Simulation summary

crystal  symmetry  system  theory  remark  result
Ti3Sn7O20  No. 65  -  DFT-HSE06  -  theoretical VBM–CBM gap 3.23 eV
BiIn2RuO8  Cmmm  -  DFT-r2SCAN  without LO-TO splitting  ω_max(Γ) 738 cm⁻¹
MnIn2Cl2F2  C2/m  -  r²SCAN+U+rVV10  -  magnetization M 0.00 μB per atom
MgCo4Zn8  No. 139  -  DFT-r2SCAN  -  Co quadrupolar coupling magnitude 27.2 MHz; Co NQR frequency ν_NQR (highest line) 5.83 MHz
Ag2CoScF7  No. 74  -  r²SCAN+U  -  a-axis electron effective mass 0.60 m_0; electron effective mass along [010] 0.62 m_0; electron effective mass along the c axis 0.62 m_0
CdZn4SSe4  No. 119  neutral interstitial hydrogen atom (H(i)), 30-atom cell  DFT-PBEsol  doubtful: the moment doesn't fit the electron count, so bands are partly filled on this k-mesh  cell spin magnetic moment 0.857 Bohr magnetons; largest on-site spin moment 0.080 Bohr magnetons
NiPdGa  No. 62  -  DFT-r2SCAN  -  single-crystal elastic constant C44 67.7 GPa; single-crystal elastic constant C55 33.8 GPa; single-crystal elastic constant C66 74.2 GPa
Pd3Pt2In2  No. 12  -  DFT-r2SCAN  -  interband ε_2 averaged over 800–2500 nm 33